First-principles data

tetragonal LaCu₂AsP [#107] by MS1 => cell volume V (Z = 2) 175.6 Å³, volume per atom 17.56 Å³
scheelite-type barium molybdate [#88] by r²SCAN => volume of the conventional unit cell 402.3 Å³, number of atoms in the cell 24
ScCoSn [Pnma] by r²SCAN => volume of the unit cell (12 atoms) 222.5 Å³
trigonal ZrTiS₄ (zirconium titanium sulfide) [#164] by LDA => unit-cell volume 114.3 Å³, number of formula units Z 1, volume per atom 19.05 Å³
tetragonal Mg₂ZrAu₄Ge (magnesium zirconium gold germanide) [#123] by LDA => cell volume 138.8 Å³, number of atoms in the cell 8, volume per atom 17.35 Å³
cubic NaCsGeCl₆ [#216] by PET-MAD-S 1.6 (machine-learned potential) => unit cell volume (36 atoms) 1079 Å³
tetragonal Ga₄PAs₃ [#121] by WC => cell volume V 358.9 Å³, number of formula units Z 2
orthorhombic SnSiGe₂ [#25] by HSE06 => cell volume 99.82 Å³, number of atoms in the cell 4
NaGdCuGe24Si32P5 [P1] by r²SCAN => unit cell volume 1343 Å³, number of atoms in the cell 64
Lu4Hf3O12 [P-1] by r²SCAN => unit-cell volume (Z = 2) 476.9 Å³
ZrSnS4 [Imma] by MACE-MPA-0 (machine-learned potential) => unit cell volume 582.2 Å³, number of atoms in the cell 24
tetragonal YGe₂TaO₈ [#119] by PET-OMat-S (machine-learned potential) => unit-cell volume 292.5 Å³, number of atoms in the cell 24
Y2ScMg [P4mm] by HSEsol => unit cell volume 111.6 Å³, number of formula units Z 1, volume per atom 27.89 Å³
orthorhombic intermetallic Sc₂AuZn [#59] by r²SCAN => volume of the unit cell (Z = 2) 150.7 Å³
triclinic Be₂GeSiAs₂P₂ [#1] by SCAN => cell volume 145.1 Å³, number of formula units Z 1, volume per atom 18.14 Å³
hexagonal intermetallic HfZr [#187] by PBE => unit cell volume 45.85 Å³, number of formula units Z 1
hexagonal Sc₆Ni₂Si (scandium nickel silicide) [#189] by r²SCAN => unit cell volume 174.3 Å³, number of formula units Z 1
PdCoSe2 [R-3m] by PBEsol => unit-cell volume (hexagonal axes) 211.2 Å³, number of atoms in the cell 12, volume per atom 17.60 Å³
orthorhombic Ti₂MnB₂ (titanium manganese boride) [#65] by PBEsol => volume of the unit cell 102.2 Å³, number of formula units Z 2, volume per atom 10.22 Å³
Ti2PtAuBN [P-3m1] by r²SCAN => cell volume V (12 atoms) 146.6 Å³
quartz-type germanium oxide by MACE-MPA-0+D3(BJ) (machine-learned potential) => volume of the unit cell 124.0 Å³, number of atoms in the cell 9
monoclinic Y₈Se₃S₄ [#12] by r²SCAN => volume of the unit cell (Z = 2) 705.6 Å³
tetragonal SnSi₇ (tin silicide) [#121] by PBE => cell volume V 352.8 Å³, number of atoms in the cell 16
rhombohedral Y₃AlO₆ (yttrium aluminum oxide) [#146] by MACE-MPA-0 (machine-learned potential) => unit-cell volume (hexagonal axes, Z = 3) 390.4 Å³
Ga2SeS [P-3m1] by LDA => cell volume V 177.3 Å³, number of formula units Z 2
orthorhombic InGa₂AlP₄ (indium gallium aluminum phosphide) [#38] by PBEsol => unit cell volume 343.4 Å³, number of formula units Z 2, volume per atom 21.46 Å³
alpha-thorium dicarbide [#15] by BEEF-vdW => volume of the conventional unit cell (Z = 4) 189.1 Å³
monoclinic La₄Ga₂O₉ (lanthanum gallium oxide) [#14] by HSE06 => volume of the conventional unit cell (Z = 4) 976.8 Å³
cubic intermetallic TaNi₄Pb [#216] by r²SCAN => volume of the unit cell 319.4 Å³, number of formula units Z 4, volume per atom 13.31 Å³
α-BaCu₂S₂ by r²SCAN => volume of the conventional unit cell 385.2 Å³, number of formula units Z 4, volume per atom 19.26 Å³
PtAgCu2 [Pmm2] by EAM (force field) => cell volume V 111.4 Å³, number of atoms in the cell 8
cubic intermetallic PtNi₂Sn [#225] by PBE => unit cell volume (Z = 4) 228.7 Å³